Simulation summary

| Compound | Space group | Case | Theory | Theoretical band gap [eV] | measured |
|---|---|---|---|---|---|
| Ru2O5 | C2/c | - | HSE06 | 1.10 | - |
| Be4B6O12Se | I-43m, #217 | - | HSE06 | 8.49 | - |
| InKSiSe2S | C2/m, #12 | - | HSE06 | 2.01 | - |
| SrSeO3 | Pnma, #62 | - | r2SCAN | 4.40 | - |
| AlAgAu2(110) surface | P4/mmm, #123 | slab thickness = 6.6 Å | LDA (VWN) | 0.00 | - |
| Ba2Ca2P2O | I4/mmm | - | HSE06 | 1.14 | - |
| Zn2BaSi2(100) surface | I4/mmm, #139 | slab thickness = 8.9 Å | LDA | 0.00 | - |
| VCs2Cl4F2 | C2/m, #12 | - | HSE06 | 3.06 | - |
| Y4AlO10As | Cc, #9 | - | HSE06 | 5.44 | - |
| Y4COS2 | P2/m | - | r2SCAN | 0.00 | - |
| PaK3F8 | I4/mmm, #139 | - | HSE06 | 6.75 | - |
| LiAgZnSiO4 | I-4 | - | HSE06 | 2.87 | - |
| PtCo8Nb3 | P3m1, #156 | P = 12 GPa | r2SCAN | 0.00 | - |
| CsPaV2O7 | P4/mmm | - | r2SCAN | 0.47 | - |
| Ga2O3 | C2/m, #12 | - | HSE06 | 3.43 | Ga2O3 (β, monoclinic): band gap = 4.8 eV (approximate) |
| Mn4SiO10 | P-421m | - | r2SCAN+U | 0.80 | - |